r2SCAN predicts that V2WMo [Fm-3m] has a volume of the conventional unit cell of 229.4 Å³ and a number of atoms in the cell of 16.
SevenNet-l3i5+D3(BJ) (machine-learned potential) predicts that AgSO3 [C2/m] has a volume of the conventional unit cell (20 atoms) of 307.0 Å³.
PBE+D3 predicts that Sr3CdF8 [Pm-3m] has a cell volume of 189.5 Å³ and a number of atoms in the cell of 12.
PBEsol gives AcZnAsO [P4/nmm] a unit cell volume (Z = 2) of 157.4 Å³.
Stillinger-Weber (force field) gives Cd3HgSe3Te [P3m1] a unit cell volume (8 atoms) of 232.9 Å³.
MACE-MPA-0 (machine-learned potential) gives CsIrS2 [R3m] a conventional cell volume (hexagonal axes, Z = 3) of 280.3 Å³ and a volume per atom of 23.35 Å³.
SevenNet-l3i5 (machine-learned potential) predicts that InAgO [P-42m] has a unit cell volume of 255.1 Å³ and a number of atoms in the cell of 12.
PBEsol predicts that Fe3GaN [Pm-3m] has a cell volume V (Z = 1) of 49.92 Å³.
HSE06 predicts that Al4BSb5 [R3m] has a volume of the conventional unit cell (hexagonal axes, 30 atoms) of 812.6 Å³.
PBEsol predicts that rutile MnF2 [P42/mnm] (remark: not the ground state) has a unit-cell volume (Z = 2) of 79.35 Å³ and a volume per atom of 13.23 Å³.
rev-vdW-DF2 predicts that BiGa8Ge3Br32 [C2/m] has a unit cell volume of 2911 Å³ and a number of atoms in the cell of 88.
r2SCAN predicts that BaAgAu4Sn2 [R-3m] has a volume of the conventional unit cell (hexagonal axes) of 567.8 Å³ and a number of atoms in the cell of 24.
HSE06 predicts that Cu2SnTe3 [Cm] has a unit cell volume (Z = 2) of 348.0 Å³.
PBE predicts that Ag2Ga3 [P-3m1] has a unit cell volume of 98.11 Å³ and a number of formula units Z of 1.
r2SCAN gives YMgCu2Ga2 [P-3m1] a conventional cell volume of 104.1 Å³ and a number of formula units Z of 1.
r2SCAN gives Ti4Ag9C3 [R-3m] a unit cell volume (hexagonal axes, 48 atoms) of 719.5 Å³.
HSE06 gives Lu2MoO6 [I-42m] a conventional cell volume of 244.5 Å³ and a number of atoms in the cell of 18.
SevenNet-l3i5 (machine-learned potential) predicts that TiWN2 [P4/mmm] has a unit cell volume (4 atoms) of 39.90 Å³.
r2SCAN gives Cs3K3As2 [R-3m] a cell volume (hexagonal axes) of 1242 Å³ and a number of atoms in the cell of 24.
r2SCAN predicts that Cu4TeSe5 [Pmmn] has a cell volume V of 419.2 Å³ and a number of formula units Z of 2.
MACE-MPA-0 (machine-learned potential) gives MnNi3Zn4 [P4/mmm] a volume of the unit cell (Z = 1) of 99.53 Å³ and a volume per atom of 12.44 Å³.
r2SCAN gives K3SbO3 [P2_13] a unit cell volume (28 atoms) of 584.4 Å³.
rev-vdW-DF2 gives GaBN2 [Amm2] a volume of the unit cell (Z = 6) of 270.1 Å³.
r2SCAN gives LaPd5Au2 [I4/mmm] a conventional cell volume of 278.6 Å³ and a number of atoms in the cell of 16.
r2SCAN gives Zr4PdHg [P4/mmm] a unit cell volume of 127.3 Å³, a number of formula units Z of 1 and a volume per atom of 21.22 Å³.
revTPSS predicts that BaScGa [P4/nmm] has a unit cell volume (Z = 2) of 179.9 Å³.
SevenNet-0 (machine-learned potential) predicts that Sc2LuAlO6 [R3] has a conventional cell volume (hexagonal axes) of 345.5 Å³ and a number of atoms in the cell of 30.
r²SCAN+rVV10 predicts that CsLaPt4 [P3m1] has a conventional cell volume of 561.1 Å³ and a number of atoms in the cell of 18.
r²SCAN+U gives CsCuWMo2O10 [P21/m] a unit cell volume (Z = 2) of 444.0 Å³.
r2SCAN predicts that La2Lu2S4TeSe [C2] has a unit cell volume (20 atoms) of 615.8 Å³.
r2SCAN predicts that Na2Ta2W7H11 [I-4m2] has a volume of the unit cell (44 atoms) of 454.1 Å³.
SevenNet-0 (machine-learned potential) gives NaOsF6 [R-3] a unit-cell volume (hexagonal axes, 24 atoms) of 345.7 Å³ and a volume per atom of 14.40 Å³.